Simulation summary

## monoclinic ErThCo (P2$_{1}$/m)
anisotropic Eliashberg theory in r2SCAN results
T$_{c}$ (anisotropic Eliashberg, r2SCAN): 0.4 K

## Tm6YS8 (Fm-3m)
anisotropic Eliashberg theory in r2SCAN results
T$_{c}$ (anisotropic Eliashberg, r2SCAN): 0.4 K

## cubic LiCu$_{2}$Si (Fm$\bar{3}$m)
anisotropic Eliashberg theory in r2SCAN results
T$_{c}$ (anisotropic Eliashberg, r2SCAN): 0.0 K